compound	symmetry	theory	remark	effective mass of electrons [m0]
CdZn3SeTe3	R3m	BEEF-vdW	-	0.07
C4H4S2	P21	DFT-LDA	-	2.89
CuCoO2 delafossite	-	r2SCAN+U	-	0.85
ThNAt	P4/nmm	r2SCAN+rVV10	-	0.76
KTlCu4Nb2S8	Pm	DFT (PBEsol)	-	0.78
LiInCr4O8	F-43m	r2SCAN+U	-	1.10
SrCaSn2O6	P4/mmm	DFT (PBEsol)	-	0.21
C22H24S2	P-1	DFT-LDA	doubtful	4.77
K2Ti4O9	C2/m	r2SCAN meta-GGA	-	2.80
Cu2MnCl6	P2_1/c	r2SCAN+U	-	2.10
Rb3La3NpSe8	R-3m	r2SCAN+rVV10	-	5.40
Li3PbF7	Cm	r2SCAN meta-GGA	-	1.00
LiGaUCl6	P-31c	r2SCAN+U	-	25.00
FrCeZnSe3	Cmcm	r2SCAN+rVV10	-	13.00
Cs2Sn2PSb	P3m1	DFT-LDA	-	0.44
Hf2FePtSb2	I-42d	r2SCAN meta-GGA	-	2.10